According to r2SCAN+D3(BJ), intermetallic Zr3NbPd2 (P4/mmm) has a conventional cell volume of 112.5 Å³ and a number of formula units Z of 1.
According to SevenNet-l3i5 (machine-learned potential), scandium aluminum gallium oxide (ScAl2GaO6) (R3) has a conventional cell volume (hexagonal axes, Z = 3) of 295.3 Å³ and a volume per atom of 9.842 Å³.
At the DFT-r2SCAN level, Al31TaO48 (R3) shows a conventional cell volume (hexagonal axes) of 2071 Å³ and a number of atoms in the cell of 240.
At the DFT-PBEsol level, indium mercury selenide (In4HgSe3) (P2/c) shows a conventional cell volume (Z = 2) of 401.2 Å³.